Computed values

We ran r²SCAN+U on MnCr2TeO8 [Cmmm] (at 600 K) and found that its lattice heat conductivity is 16 W/(m·K), its isotope-pure lattice thermal conductivity (LTC) is 16 W/(m·K), its lattice thermal conductivity κ$_L$ for 100 nm grains is 11 W/(m·K), its phonon thermal diffusivity is 4.2 mm²/s, its isochoric heat capacity Cv is 3.70 MJ/(m³ K) and its heat-capacity-weighted relative anharmonic linewidth (% of phonon frequency) is 1.5.

When Bi2CuO4 [P4/ncc] (at 300 K) is calculated with r2SCAN, the lattice thermal conductivity along the a axis is 4.7 W/(m·K), the κ$_{ph}$ ∥ b is 4.7 W/(m·K) and the c-axis lattice thermal conductivity is 5.6 W/(m·K).

When Ca$_2$CdTeO$_6$ [P2$_1$/c] (at 300 K) is calculated with r2SCAN, the lattice thermal conductivity along the a axis is 2.4 W/(m·K), the κ$_{ph}$ ∥ b is 2.5 W/(m·K) and the c-axis lattice thermal conductivity is 2.3 W/(m·K).

We ran r²SCAN+rVV10 on MgCd$_2$Se$_2$S [Cmc2$_1$] (at 300 K) and found that its lattice thermal conductivity along the a axis is 3.8 W/(m·K), its κ$_{ph}$ ∥ b is 4.1 W/(m·K) and its c-axis lattice thermal conductivity is 4.4 W/(m·K).

When U$_2$ZrS$_5$ [Pnma] (at 600 K) is calculated with r2SCAN, the lattice thermal conductivity along the a axis is 0.89 W/(m·K), the κ$_{ph}$ ∥ b is 1.5 W/(m·K) and the c-axis lattice thermal conductivity is 1.1 W/(m·K).

When Ba$_2$WN$_3$ [P$\bar{1}$] (at 600 K) is calculated with r2SCAN, the lattice thermal conductivity along the a axis is 1.2 W/(m·K), the κ$_{ph}$ ∥ b is 1.3 W/(m·K) and the c-axis lattice thermal conductivity is 1.5 W/(m·K).

When FeGeMoO$_6$ [P4$_2$nm] (at 600 K) is calculated with r²SCAN+U, the lattice thermal conductivity along the a axis is 6.8 W/(m·K), the κ$_{ph}$ ∥ b is 6.8 W/(m·K) and the c-axis lattice thermal conductivity is 6.9 W/(m·K).

When Mg$_2$(BO$_3$)F [Pnma] (at 600 K) is calculated with r2SCAN, the lattice thermal conductivity along the a axis is 4.5 W/(m·K), the κ$_{ph}$ ∥ b is 6.4 W/(m·K) and the c-axis lattice thermal conductivity is 4.1 W/(m·K).